{"formula": "MgCd2Zn3S6", "sg": "No. 25", "xc": "DFT-PBEsol", "lowest optical phonon at the zone centre (negative if imaginary) [cm⁻¹]": 41.19, "mean electronic relative permittivity": 5.814, "mean lattice thermal conductivity at 300 K [W/(m K)]": 8.756, "mean lattice thermal conductivity at 300 K with a single isotope of each element [W/(m K)]": 9.139, "long-wavelength refractive index (mean over directions)": 2.411}